Calculated properties

- PdSi6As2 in R-3m: r2SCAN meta-GGA magnetic moment 0.00 μB/formula unit
- V2Sr3H2O5 in Immm: r2SCAN meta-GGA magnetic moment 0.00 μB/formula unit
- potassium gadolinium molybdenum oxide KGdMo2O8 in Pbcn: r2SCAN meta-GGA (remark: the magnetic order is undecided) magnetic moment 0.00 μB/formula unit
- β-GaSe: HSE06+D3 magnetic moment 0.00 μB/formula unit
- copper zinc iron fluoride CuZnFeF6 in P42nm: PBE+U (remark: another spin order may be lower) magnetic moment 5.00 μB/formula unit
- Sc6CoNi intermetallic in Pmmm: r2SCAN meta-GGA (remark: another spin order may be lower) magnetic moment 4.51 μB/formula unit
- rubidium cobalt rhodium sulfide Rb2Co2RhS4 in Fmmm: r2SCAN meta-GGA magnetic moment 3.00 μB/formula unit
- As2S9 in P321: r2SCAN+rVV10 magnetic moment 0.00 μB/formula unit